We ran HSE06+D3 on In3SeF7 (space group No. 156) and found that its unit cell volume (11 atoms) is 234.8 Å³.
We ran r²SCAN on WTiC (space group No. 157) and found that its unit-cell volume (9 atoms) is 112.4 Å³.
When ZrScY2Sb2 (space group No. 115) is calculated with r²SCAN, the volume of the conventional unit cell is 153.9 Å³ and the number of atoms in the cell is 6.
When Cu3AgLa2 (space group No. 25) is calculated with PBEsol, the unit cell volume is 125.1 Å³ and the number of formula units Z is 1.
When BaAsF (space group No. 11) is calculated with r2SCAN+rVV10, the unit-cell volume (12 atoms) is 311.3 Å³ and the volume per atom is 25.94 Å³.
When Ga3InAl2P6 (space group No. 8) is calculated with PET-MAD-S 1.6 (machine-learned potential), the unit cell volume is 508.4 Å³ and the number of formula units Z is 2.
We ran PBEsol on AlZnNSe (space group No. 160) and found that its cell volume V (hexagonal axes, Z = 3) is 185.5 Å³.
When MgNiCoMn (space group No. 216) is calculated with HISS (remark: doubtful), the cell volume V is 231.0 Å³ and the number of formula units Z is 4.